Task: estimate the optB86b-vdW result for cubic Na<sub>3</sub>AgBr<sub>4</sub> (space group Pm-3m).
Answer: unit cell volume (Z = 1) 203.2 Å³ and volume per atom 25.40 Å³

Q: What does PBE+U give for monoclinic Na<sub>4</sub>FeNi<sub>3</sub>O<sub>8</sub> (space group C2/m)?
A: The unit cell volume is 336.3 Å³, the number of atoms in the cell is 32 and the volume per atom is 10.51 Å³.

Task: estimate the DFT (r2SCAN) result for hexagonal CaGaGe (space group P6<sub>3</sub>/mmc).
Answer: unit cell volume 265.7 Å³ and number of atoms in the cell 12

Task: estimate the DFT (PBEsol) result for CuAgB2Se4 (space group I-4).
Answer: unit cell volume 281.7 Å³ and number of atoms in the cell 16

Q: What does DFT (PBEsol) give for trigonal In<sub>3</sub>GaB<sub>2</sub>As<sub>6</sub> (space group P3m1)?
A: The unit cell volume (12 atoms) is 265.8 Å³.

Q: What does DFT (r2SCAN) give for hexagonal YPt<sub>3</sub>H<sub>4</sub> (space group P6<sub>3</sub>/mmc)?
A: The unit cell volume is 169.0 Å³ and the number of formula units Z is 2.

Q: What does vdW-DF2 give for hexagonal Ca<sub>2</sub>SrCl<sub>6</sub> (space group P-62m)?
A: The unit cell volume is 225.5 Å³ and the number of atoms in the cell is 9.

Task: estimate the DFT (PBEsol) result for cubic platinum (space group Fm-3m).
Answer: unit cell volume 59.94 Å³ and number of atoms in the cell 4

Q: What does DFT (r2SCAN) give for monoclinic SrTiTeO<sub>5</sub> (space group P2<sub>1</sub>/m)?
A: The unit cell volume is 217.4 Å³ and the number of formula units Z is 2.

Task: estimate the DFT (PBEsol) result for trigonal MoSiC<sub>2</sub> (space group P3m1).
Answer: unit cell volume 45.91 Å³ and number of atoms in the cell 4

Task: estimate the r2SCAN+D3(BJ)-ATM result for triclinic Ru<sub>3</sub>As<sub>10</sub>P<sub>2</sub> (space group P-1).
Answer: unit cell volume 274.3 Å³ and number of atoms in the cell 15

Task: estimate the PET-OMAD-S (machine-learned potential) result for zinc-blende mercury selenide.
Answer: unit cell volume 230.7 Å³ and number of atoms in the cell 8

Q: What does DFT (PBE) give for wurtzite zinc selenide (space group P6<sub>3</sub>mc)?
A: The unit cell volume (Z = 2) is 94.50 Å³ and the volume per atom is 23.62 Å³.

Q: What does DFT (r2SCAN) give for rhombohedral Ga<sub>2</sub>Al<sub>5</sub>As<sub>7</sub> (space group R3m)?
A: The unit cell volume (hexagonal axes) is 959.6 Å³, the number of formula units Z is 3 and the volume per atom is 22.85 Å³.

Q: What does r2SCAN+rVV10 give for TlMgBr2Cl (space group P4/mmm)?
A: The unit cell volume is 136.2 Å³ and the number of atoms in the cell is 5.

Q: What does r2SCAN+U give for orthorhombic Sr<sub>5</sub>Ti<sub>7</sub>O<sub>19</sub> (space group Pmma)?
A: The unit cell volume (62 atoms) is 730.4 Å³.